First-principles data

Ca4Au4Si3Ge (No. 146) was studied in HSE12s, where its volume of the unit cell (hexagonal axes) equals 826.7 Å³ and its number of formula units Z equals 3.
Within r2SCAN, TiIr2O6 (No. 136) is found to have a volume of the unit cell (18 atoms) of 191.0 Å³ and a volume per atom of 10.61 Å³.
Mg2YNi (Cmcm) was studied in SevenNet-l3i5 (machine-learned potential), where its volume of the unit cell (16 atoms) equals 330.2 Å³.
Ag3Al (P-6m2) was studied in rSCAN, where its volume of the unit cell (Z = 1) equals 67.00 Å³.
ZnGaSbTe (Pmm2) was studied in r2SCAN+rVV10, where its volume of the unit cell equals 339.8 Å³ and its number of formula units Z equals 3.
In3GaP2As2 (No. 156) was studied in r2SCAN, where its volume of the unit cell (8 atoms) equals 205.5 Å³.
Sc4HfTiIn6 (No. 139) was studied in r2SCAN, where its volume of the unit cell equals 517.8 Å³ and its number of atoms in the cell equals 24.
Within r2SCAN+rVV10, C14H4N2O8Zn2 (P42/mnm) is found to have a volume of the unit cell of 989.4 Å³ and a number of atoms in the cell of 60.
Within r2SCAN, Pt15AlSi24 (No. 156) is found to have a volume of the unit cell (Z = 1) of 640.0 Å³ and a volume per atom of 16.00 Å³.
TiIrAg2 (No. 123) was studied in rMS-RPBEl, where its volume of the unit cell equals 63.33 Å³ and its number of atoms in the cell equals 4.
RbScO2 (No. 194) was studied in r2SCAN, where its volume of the unit cell (Z = 2) equals 117.0 Å³.
Within r2SCAN, Ta4GaB (No. 63) is found to have a volume of the unit cell (24 atoms) of 362.9 Å³.
Within Tersoff (force field), Ge5Si9 (No. 8) is found to have a volume of the unit cell (28 atoms) of 585.5 Å³ and a volume per atom of 20.91 Å³.
Sr2VCl6 (No. 14) was studied in r2SCAN, where its volume of the unit cell equals 455.4 Å³ and its number of atoms in the cell equals 18.
hexagonal La2O3 (P-3m1) was studied in r2SCAN+D4, where its volume of the unit cell (Z = 1) equals 81.21 Å³.
Within r2SCAN, LaSnO (P4/nmm) is found to have a volume of the unit cell of 146.6 Å³ and a number of formula units Z of 2.
fcc titanium was studied in PBEsol, where its volume of the unit cell (4 atoms) equals 66.50 Å³ and its volume per atom equals 16.62 Å³.
Within PET-MAD-S 1.6+D3(BJ) (machine-learned potential), In5NP4 (No. 160) is found to have a volume of the unit cell (hexagonal axes, 30 atoms) of 696.2 Å³.
Mg14NiZn (No. 187) was studied in r2SCAN, where its volume of the unit cell (16 atoms) equals 327.8 Å³.
Ba2CrO5 (C2/m) was studied in r2SCAN, where its volume of the unit cell equals 581.1 Å³ and its number of atoms in the cell equals 32.
Within PBEsol, magnesium metagermanate (No. 12) is found to have a volume of the unit cell (20 atoms) of 202.8 Å³.
Within r2SCAN+D3(BJ), In5PAs4 (No. 119) is found to have a volume of the unit cell (20 atoms) of 550.6 Å³.
Within r2SCANh, alpha-magnesium sesquicarbide is found to have a volume of the unit cell of 124.8 Å³ and a number of atoms in the cell of 10.
Within r2SCAN, CaPdScO4 (C2/c) is found to have a volume of the unit cell of 353.4 Å³ and a number of atoms in the cell of 28.
Li5BrCl4 (No. 63) was studied in PBE, where its volume of the unit cell equals 839.6 Å³ and its number of formula units Z equals 4.
Li3Al2 (No. 166) was studied in PBE, where its volume of the unit cell (hexagonal axes) equals 243.6 Å³ and its number of formula units Z equals 3.
Within PBEsol, In8Al4P10SbAs (No. 8) is found to have a volume of the unit cell (Z = 2) of 1174 Å³.
C5FeO5 (C2/c) was studied in r2SCAN+rVV10, where its volume of the unit cell equals 647.6 Å³ and its number of atoms in the cell equals 44.
Within PBEsol, Y3CS (No. 12) is found to have a volume of the unit cell of 433.6 Å³ and a number of atoms in the cell of 20.
Within PBEsol, Cd2HgS3 (No. 115) is found to have a volume of the unit cell (Z = 2) of 299.0 Å³ and a volume per atom of 24.92 Å³.
Within r2SCAN, La2V3Ge4 (P21/c) is found to have a volume of the unit cell of 354.2 Å³, a number of atoms in the cell of 18 and a volume per atom of 19.68 Å³.
Hf6Ta4AlGaC4 (No. 8) was studied in r2SCAN, where its volume of the unit cell (32 atoms) equals 513.8 Å³.